Simulation summary

At the r²SCAN+U level, Cu$_{7}$Lu$_{24}$MoO$_{48}$ (P1, #1) shows a cell volume (Z = 1) of 984.8 Å³.